First-principles data

crystal & space group & method & conventional cell volume [Å³] & number of formula units Z \\
\hline
Sc$_2$Ni$_3$Be$_7$ & P6/mmm & r²SCAN & 133.4 & 1 \\
Zr$_7$TiSi$_8$ & Cm & r²SCAN & 554.7 & 2 \\